Crystal	Space group	System	Method	Result
Rh4Sr3Ge4	Immm, no. 71	-	r2SCAN	calculated energy gap 0.00 eV
TiCa2O4	Fddd, no. 70	hole transport	HSE06 + SOC	Seebeck coefficient α for a doping density of 1e+18/cm³ at 300 K 714 μV K⁻¹; Seebeck coefficient α for a doping density of 1e+19/cm³ at 300 K 516 μV K⁻¹; Seebeck coefficient α for a doping density of 1e+20/cm³ at 300 K 322 μV K⁻¹; Seebeck coefficient α for a doping density of 1e+21/cm³ at 300 K 148 μV K⁻¹